Crystal  Space group  Method  Result
Ag2B4O7  C2, No. 5  r2SCAN+rVV10  unit cell volume (Z = 2) 254.3 Å³
AgTlSSe  I212121  r2SCAN  unit cell volume 437.9 Å³; number of atoms in the cell 16; volume per atom 27.37 Å³
ZnAl2SnP4  I-42m, No. 121  PET-OMAD-S (machine-learned potential)  unit cell volume 341.0 Å³; number of atoms in the cell 16; volume per atom 21.31 Å³
CsCo2O4  I-4, No. 82  r2SCAN+U  unit cell volume 274.5 Å³; number of formula units Z 2
Cs2PbW3O12  P213, No. 198  r2SCAN  unit cell volume 1153 Å³; number of atoms in the cell 72
LaInS2  R-3m, No. 166  r2SCAN  unit cell volume (hexagonal axes) 348.2 Å³; number of formula units Z 3
OsS2Cl12  C2/m  rVV10  unit cell volume 774.7 Å³; number of formula units Z 2; volume per atom 25.82 Å³
K3Na2I5  Immm  PBEsol  unit cell volume (20 atoms) 778.5 Å³